When CdIn$_4$Sb$_4$Se (space group R3m) is calculated with HSE06 + SOC, the conduction-band effective mass along the lightest axis is 0.024 mₑ, the maximum electron effective mass m*$_e$,max over all directions is 0.047 mₑ, the electron density-of-states effective mass is 0.023 mₑ, the N$_c$ at room temperature is 9e+16 cm⁻³, the hole effective mass m$_h$* is 0.14 mₑ and the hole effective mass along the lightest direction is 0.092 mₑ.